Q: What does r2SCAN meta-GGA give for Sc2Ti2B5C in R-3m?
A: The crystallographic density Dx is 4.03 g/cc, the formation energy with respect to competing phases is 32 meV/atom, the energy of cohesion is 6.53 eV atom⁻¹ and the DOS at EF is 0.26 per eV per atom.

Q: What does DFT (PBE) give for La4O4SeS in P2/m?
A: The crystallographic density Dx is 5.93 g/cc, the formation energy with respect to competing phases is 4 meV/atom and the energy of cohesion is 6.63 eV atom⁻¹.